YAu2Ga2 in P4/nmm
functional: DFT (r2SCAN)
400–700 nm absorption cross section per volume of a sphere in water in the small-particle limit: 21 μm²/μm³
700–1350 nm absorption cross section per volume of a sphere in water in the small-particle limit: 5.7 μm²/μm³

BaAg2Sn2 in C2/m
functional: DFT (r2SCAN)
calculated band gap: 0.00 eV

Hf2ZrSe4Te2 in P3m1
functional: rVV10
lowest zone-centre optic mode frequency (negative when imaginary): 17.68 cm-1

Al(111) on top of NbAu2(10-10), coincidence cell 4
functional: r2SCAN+rVV10
work per unit area to separate the interface into two free surfaces: 3.96 J/m^2
shortest interatomic distance across the interface: 2.55 Å
interfacial contact potential: -0.00613 eV